Simulation summary

[r²SCAN] IrGaCa₂O₆ (P2₁/c): vibrational entropy at 50 K = 8 J/(mol K), vibrational entropy at 100 K = 42 J/(mol K), vibrational entropy at 200 K = 124 J/(mol K), vibrational entropy at 298 K = 195 J/(mol K), vibrational entropy at 600 K = 348 J/(mol K), vibrational entropy at 1000 K = 470 J/(mol K)
[PBEsol+DMFT] Au₄Nb (I4/m): electronic specific heat coefficient = 15.130 mJ/(mol K²)
[r²SCAN] In₃Co₂₈La₁₈ (I4/mmm): hull distance = 33 meV atom⁻¹, E_coh per atom = 4.39 eV/atom, N(EF) = 0.61 per eV per atom, Sommerfeld constant without mass enhancement = 70.1 mJ/(mol K²), mass per unit volume = 7.42 g/cm3
[r²SCAN] Cu₂Pd₆V (C2/m): hull distance = 30 meV atom⁻¹, E_coh per atom = 4.28 eV/atom, N(EF) = 0.65 per eV per atom, Sommerfeld constant without mass enhancement = 13.68 mJ/(mol K²), mass per unit volume = 10.71 g/cm3
[GGA-PBEsol] zincblende MgTe: heat-capacity-weighted average of the mode Grüneisen parameters at 300 K = 0.346, heat capacity Cp at 300 K = 47.00 J/(mol K), entropy S at T = 298.15 K = 77.68 J/(mol K) [lab value: MgTe (hexagonal, P63mc): standard entropy = 74.5 J/(mol K) (298 K)]
[r²SCAN] ordered ZrGe₀.₇₅Si₀.₂₅ (Pm): hull distance = 5 meV atom⁻¹, E_coh per atom = 5.78 eV/atom, N(EF) = 0.18 per eV per atom, Sommerfeld constant without mass enhancement = 0.86 mJ/(mol K²), mass per unit volume = 6.85 g/cm3
[r²SCAN] RhAgNa₂O₄ (P2/m): hull distance = 27 meV atom⁻¹, E_coh per atom = 3.81 eV/atom, N(EF) = 0.33 per eV per atom, Sommerfeld constant without mass enhancement = 6.16 mJ/(mol K²), mass per unit volume = 5.59 g/cm3
[r²SCAN] NaNbS2 (P63/mmc): vibrational entropy at 50 K = 4.4 J/(mol K), vibrational entropy at 100 K = 21.6 J/(mol K), vibrational entropy at 200 K = 63.2 J/(mol K), vibrational entropy at 298 K = 96.4 J/(mol K), vibrational entropy at 600 K = 161.2 J/(mol K), vibrational entropy at 1000 K = 211.2 J/(mol K)
[r²SCAN] BaAgMnSe3 (P21/m): hull distance = 75 meV atom⁻¹, E_coh per atom = 3.72 eV/atom, N(EF) = 0.25 per eV per atom, Sommerfeld constant without mass enhancement = 3.54 mJ/(mol K²), mass per unit volume = 5.97 g/cm3
[r²SCAN] SrCuAuP (P4/nmm): hull distance = 96 meV atom⁻¹, E_coh per atom = 3.82 eV/atom, N(EF) = 0.38 per eV per atom, Sommerfeld constant without mass enhancement = 3.60 mJ/(mol K²), mass per unit volume = 7.65 g/cm3, spin-orbit-corrected formation energy per atom = -0.690 eV/atom
[PBEsol+DMFT] ordered NiS₀.₅Te₀.₅ (P4̄m2): electronic specific heat coefficient = 5.378 mJ/(mol K²)
[r²SCAN] W₁₁Ta₅ (Pm): hull distance = 26 meV atom⁻¹, E_coh per atom = 8.05 eV/atom, N(EF) = 0.37 per eV per atom, Sommerfeld constant without mass enhancement = 14.1 mJ/(mol K²), mass per unit volume = 18.5 g/cm3, spin-orbit-corrected formation energy per atom = -0.086 eV/atom
[r2SCAN+rVV10] ordered Ba₀.₅Ca₀.₅AgBi (P3̄m1): hull distance = 2 meV atom⁻¹, E_coh per atom = 3.36 eV/atom, N(EF) = 0.016 per eV per atom, Sommerfeld constant without mass enhancement = 0.12 mJ/(mol K²), mass per unit volume = 7.68 g/cm3, spin-orbit-corrected formation energy per atom = -0.698 eV/atom
[r²SCAN] ZnZr₄As (P4/mcc): hull distance = 52 meV atom⁻¹, E_coh per atom = 5.13 eV/atom, N(EF) = 0.76 per eV per atom, Sommerfeld constant without mass enhancement = 10.74 mJ/(mol K²), mass per unit volume = 7.02 g/cm3
[r²SCAN] Zn₂AgCo (P4/mmm): hull distance = 52 meV atom⁻¹, E_coh per atom = 2.64 eV/atom, N(EF) = 0.27 per eV per atom, Sommerfeld constant without mass enhancement = 2.52 mJ/(mol K²), mass per unit volume = 9.00 g/cm3
[r²SCAN] Ca4NiPt (C2/c): hull distance = 74 meV atom⁻¹, E_coh per atom = 3.51 eV/atom, N(EF) = 0.49 per eV per atom, Sommerfeld constant without mass enhancement = 6.96 mJ/(mol K²), mass per unit volume = 4.24 g/cm3, spin-orbit-corrected formation energy per atom = -0.382 eV/atom